DFT results

SevenNet-0 (machine-learned potential) run on rhombohedral Ba₂PdCu (space group R3m) finished: lowest optical phonon at the zone centre (negative if imaginary) = 37.18 cm⁻¹
hybrid DFT (HSE06) run on trigonal TlCdRhCl₆ (space group P312), -1% (10-10) biaxial strain finished: lowest optical phonon at the zone centre (negative if imaginary) = 31.12 cm⁻¹
hybrid DFT (HSE06) run on tetragonal Co₂HfSi₂ (space group I4/mmm) finished: lowest optical phonon at the zone centre (negative if imaginary) = 141.7 cm⁻¹
BEEF-vdW run on ZrPd2Sn (space group Fm-3m) finished: lowest optical phonon at the zone centre (negative if imaginary) = 90.56 cm⁻¹
PET-OMat-S (machine-learned potential) run on Ag4SiGeSe6 (space group Cm) finished: lowest optical phonon at the zone centre (negative if imaginary) = 24.54 cm⁻¹
DFT (PBEsol) run on Na2ZnSiSe4 (space group I-42m) finished: lowest optical phonon at the zone centre (negative if imaginary) = 75.31 cm⁻¹, mean electronic relative permittivity = 6.440, long-wavelength refractive index (mean over directions) = 2.538, birefringence (extraordinary less ordinary index) = 0.337
DFT (PBEsol) run on hexagonal Sc₄InC₂S (space group P-6m2) finished: lowest optical phonon at the zone centre (negative if imaginary) = 64.21 cm⁻¹, resistivity from phonons at 300 K (in the basal plane) = 27.48 μΩ cm, resistivity from phonons at 300 K (along c) = 2061 μΩ cm, electron-phonon coupling constant λ = 0.277, electrons' mean free path at 300 K = 8.147 nm
DFT (PBEsol) run on NiAs-type niobium monosulfide (space group P6₃/mmc), -3% (10-10) biaxial strain finished: lowest optical phonon at the zone centre (negative if imaginary) = 161.3 cm⁻¹
EAM (force field) run on A15 Ta₃Au (space group Pm-3n), under uniaxial strain of -0.5% in the [001] direction finished: lowest optical phonon at the zone centre (negative if imaginary) = 64.07 cm⁻¹
DFT (PBEsol) run on trigonal ZnSnSeO₆ (space group P312) finished: lowest optical phonon at the zone centre (negative if imaginary) = 103.5 cm⁻¹
HSE12s+SOC run on cubic Pt₃Rh (space group Pm-3m), under 2 GPa pressure finished: lowest optical phonon at the zone centre (negative if imaginary) = 133.4 cm⁻¹
PBEsol+D3(BJ) run on hexagonal titanium monoselenide (space group P6₃/mmc) finished: lowest optical phonon at the zone centre (negative if imaginary) = 185.1 cm⁻¹
SevenNet-l3i5 (machine-learned potential) run on hexagonal Ti₂Se (space group P6₃/mmc), -3.6% biaxial (0001) strain at constant perpendicular cell length finished: lowest optical phonon at the zone centre (negative if imaginary) = 84.76 cm⁻¹
MACE-MPA-0 (machine-learned potential) run on tetragonal V₂RhGa (space group P4/mmm) finished: lowest optical phonon at the zone centre (negative if imaginary) = 110.3 cm⁻¹
DFT (LDA) run on rhombohedral SrBi₂S₄ (space group R-3m) finished: lowest optical phonon at the zone centre (negative if imaginary) = 36.85 cm⁻¹
DFT (PBEsol) run on monoclinic CsInCl₂ (space group C2/c) finished: lowest optical phonon at the zone centre (negative if imaginary) = 28.12 cm⁻¹, mean electronic relative permittivity = 3.592, long-wavelength refractive index (mean over directions) = 1.895
r2SCAN+rVV10 run on GeC2N2S2 (space group P-1) finished: lowest optical phonon at the zone centre (negative if imaginary) = 45.10 cm⁻¹
DFT (r2SCAN) run on monoclinic SrCa₄CdSe₆ (space group C2/m), -3.6% (010) biaxial strain finished: lowest optical phonon at the zone centre (negative if imaginary) = 48.05 cm⁻¹, mean electronic relative permittivity = 5.579, long-wavelength refractive index (mean over directions) = 2.362
hybrid DFT (HSE06) run on ceria (CeO2) (space group Fm-3m), +1.5% biaxial strain in the (111) plane, other dimensions held finished: lowest optical phonon at the zone centre (negative if imaginary) = 241.8 cm⁻¹
PET-MAD-S 1.6 (machine-learned potential) run on NiAs-type scandium monotelluride, under uniaxial strain of +3% in the [11-20] direction finished: lowest optical phonon at the zone centre (negative if imaginary) = 116.1 cm⁻¹
r2SCAN+D3(BJ) run on C12H4N4S3 (space group Pna21) finished: lowest optical phonon at the zone centre (negative if imaginary) = 21.46 cm⁻¹
DFT (r2SCAN) run on KRuF6 (space group R-3) (remark: doubtful) finished: lowest optical phonon at the zone centre (negative if imaginary) = 31.44 cm⁻¹
Stillinger-Weber (force field) run on monoclinic Cd₈S₆TeSe (space group Pm) finished: lowest optical phonon at the zone centre (negative if imaginary) = 78.60 cm⁻¹
DFT (r2SCAN) run on tetragonal Cs₂Ca₂SbBi (space group P4mm) finished: lowest optical phonon at the zone centre (negative if imaginary) = 41.03 cm⁻¹, mean electronic relative permittivity = 5.812, long-wavelength refractive index (mean over directions) = 2.411